DFT results

YCuHfS₄ (space group Imma) by DFT-r2SCAN => cohesive energy Ec including the spin-orbit interaction 5.35 eV atom⁻¹